First-principles data

SevenNet-0+D3(BJ) (machine-learned potential) gives SrLa2Se2F4 [I4/mmm] a cell volume (18 atoms) of 339.2 Å³. DFT-r2SCAN gives orthorhombic Lu2RuCF2 [Immm] a cell volume (Z = 2) of 169.2 Å³. Stillinger-Weber (force field) gives orthorhombic CdZn4S2Se3 [Imm2] a cell volume of 452.5 Å³ and a number of atoms in the cell of 20. DFT-r2SCAN gives hexagonal Zr3AgAl3Si2 [P-62m] a cell volume (9 atoms) of 156.0 Å³. rev-vdW-DF2 gives monoclinic MgSn2Br6 [C2/m] a cell volume (18 atoms) of 553.1 Å³. SevenNet-0 (machine-learned potential) gives monoclinic La2TaSbO8 [Cm] a cell volume (24 atoms) of 337.1 Å³. r2SCAN+rVV10 gives orthorhombic KEuPS4 [Pnma] a cell volume (Z = 4) of 703.1 Å³. DFT-HSE06 predicts that orthorhombic Ir6Cd3Al2Ga [Cmmm] has a cell volume (24 atoms) of 359.1 Å³. r2SCAN+rVV10 gives monoclinic TaNb2Se5 [Cm] a cell volume (Z = 4) of 655.7 Å³ and a volume per atom of 20.49 Å³. DFT (LDA) predicts that SrMg5N2Sb2 [I4/mmm] has a cell volume (Z = 2) of 350.5 Å³. r2SCAN+rVV10 predicts that monoclinic Tl2BiSbTe4 [P2/m] has a cell volume (8 atoms) of 272.1 Å³. r2SCAN+rVV10 gives monoclinic K8Pb3HgCl16 [C2/m] a cell volume of 1679 Å³ and a number of formula units Z of 2.